compound  space group  system  method  result
BaIn2  Imma  -  r2SCAN+SOC  volume per atom 33 A^3/atom
Zr6TaIn3C6Bi2  P-3m1  face: (0 1 7)  r2SCAN+rVV10, with faces that a learned potential relaxed and DFT didn't  5 nm particle formation energy from slabs optimized with a machine learning potential rather than DFT -0.594 eV atom⁻¹
MnSeTe  -  2D sheet, bilayer, parallel stacking, Se over Mn  HSE03  D(E) averaged from about 0.2 eV below to about 0.2 eV above E_F 0.356 states/eV per atom; DOS spin polarization near E_F 74.85 %; maximum site-projected spin moment 3.878 μB
Zn2(O2)F4  Cm  -  r2SCAN+rVV10  in-plane electron effective mass 4.4 m0; electron DOS effective mass 7.3 m0; effective density of states in the conduction band at 300 K 4.9e+20 cm⁻³; energy separation to the next conduction band of the same spin 0.29 eV; m_h 11 m0; in-plane effective mass of holes 7.5 m0
TiTaC2  R-3m  -  r2SCAN  superconducting pairing gap 0.47 meV; spread in the pairing gap Δ 39 %; λ_L 38 nm; coherence length 220 nm; electronic specific heat coefficient γ including electron-phonon enhancement 4.1 mJ/(K² mol of formula units); total density of states at E_F (spin up + spin down) 0.28 per eV per atom
film of Y5Si3 on Si (111), with Te segregated at the interface  -  -  r2SCAN  interfacial energy -0.21 J/m^2
KTaO3/BaZr0.5Ge0.5O3 heterojunction (substrate: GdScO3(001))  -  -  a dielectric-dependent hybrid + spin-orbit coupling  valence-band offset (first layer minus the second layer) 0.034 eV; computed band gap E_g of the first layer 3.798 eV; computed band gap E_g of the second layer 6.153 eV
BaCuInSe3  Cmcm  -  HSE06  computed band gap 0.8 eV
alpha-KYW2O8(1 1 0)  -  O termination above 2 O  r2SCAN  computed surface bandgap E_g 3.70 eV
MgZn2Te3  Cc  -  r2SCAN  modulus of rigidity 20 GPa; Young modulus 52 GPa
NaNp2F9  Pnma  -  r2SCAN  modulus of rigidity 34.2 GPa; Young modulus 89.6 GPa; Poisson's ratio ν 0.31; density 6.67 g/cc; incompressibility K 75.8 GPa; universal anisotropy index (5G_V/G_R + K_V/K_R − 6) 1.9
NiHgF6  R-3  -  PBEsol  computed direct band gap 1.190 eV